{"compound": "ordered NbAs₀.₁₂₅P₀.₈₇₅", "space_group": "Cmm2", "system": "under 3 GPa", "method": "r2SCAN", "maximum distance from P to its first-shell neighbors [angstrom]": 2.553, "volume change [%]": -1.524}